Crystal; Symmetry; System; Method; Remark; Result
tetragonal La₂ScIn₃; P4/mmm, tetragonal; -; r2SCAN meta-GGA; -; "Fermi-level DOS projected onto La 5d orbitals (per eV per La atom) 0.74; Fermi-level DOS projected onto La 4f orbitals (per eV per La atom) 0.10; Fermi-level DOS projected onto Sc 3d orbitals (per eV per Sc atom) 0.83; Fermi-level DOS projected onto In 5s orbitals (per eV per In atom) 0.049; Fermi-level DOS projected onto In 5p orbitals (per eV per In atom) 0.25"
orthorhombic V₅B₆; Cmmm, orthorhombic; -; r2SCAN meta-GGA; -; "transition temperature T_c calculated with μ* set to 0.10 0.00 K; transition temperature T_c calculated with μ* set to 0.16 0.00 K"
monoclinic Ag₂MnSiSe₄; Pc, monoclinic; -; r2SCAN meta-GGA; -; total magnetic moment per atom 0.0 μ_B/atom
ScBe5; P6/mmm; -; r2SCAN meta-GGA; -; "pressure dependence ∂ν_i/∂P of the highest-frequency vibration 8.5 cm-1/GPa; Gruneisen parameter of the highest phonon mode 1.35; minimum mode Grüneisen parameter for frequencies at or above 50 cm-1 0.76; bulk modulus (K) 111 GPa"
tetragonal Sc₂RuAg₃; P4/mmm, tetragonal; -; r2SCAN meta-GGA; -; "imaginary part of the interband dielectric function at 0.5 eV 48; imaginary part of the interband dielectric function at 0.75 eV 57; imaginary part of the interband dielectric function at 1 eV 33; imaginary part of the interband dielectric function at 1.25 eV 27; imaginary part of the interband dielectric function at 1.5 eV 20; imaginary part of the interband dielectric function at 2 eV 14"
tetragonal CaLa₄Pt₄; I4/m, tetragonal; -; r2SCAN meta-GGA; -; "plasma frequency 3.36 eV; rms Fermi velocity ⟨v_F²⟩^(1/2) 4.22 ×10⁵ m/s; figure of merit ρ_0λ 19.5 ×10⁻¹⁶ Ω m²; min. plasma freq. 2.86 eV; largest principal plasma frequency 4.20 eV; ρλ along the most favorable axis 12.6 ×10⁻¹⁶ Ω m²"
rock-salt scandium nitride; -; magnesium-for-scandium substitution (Mg(Sc)); DD-RSH-CAM; -; "(0/1-) defect level above the top of the valence band 0.00 eV; (0/1-) defect level below the bottom of the conduction band 0.95 eV"
orthorhombic Rb₂PdF₃Br; Amm2, orthorhombic; (110) surface plane, 5.4 Å thin film; DFT (PBEsol); doubtful: the cells may differ in a second way, such as a distortion that only some of them made, so their differences needn't come from the stated change; CBM depth below vacuum 3.4 eV
CsMnTiBr6; C2; -; r²SCAN+U+rVV10; -; CB effective mass m_e* at 3° from the a* direction 4.7 mₑ
α-VO(TeO3); P21/c; -; r²SCAN+U; -; "maximum phonon frequency 860 cm^-1; maximum ω_LO(Γ) 860 cm^-1; average phonon wavenumber 377 cm^-1; Debye temperature from the mean phonon frequency 722 K; max. phononic bandgap width 27 cm^-1; phonon zero-point energy E_ZP 70.0 meV per atom"
monoclinic Mn₂Ti₂O₇; C2/m, monoclinic; -; r²SCAN+U; -; "Ti–O nearest-neighbor distance 1.78 Å; Mn–O nearest-neighbor distance 1.94 Å"
rhombohedral Zr₄MoC₅; R3̄m, rhombohedral; -; r2SCAN meta-GGA; -; "mass density 6.96 g/cm3; E_hull (compound itself excluded from the hull) 53 meV per atom; cohesive energy E_c 7.43 eV atom⁻¹; electronic density of states at the Fermi level N(E_F) 0.24 per eV per atom"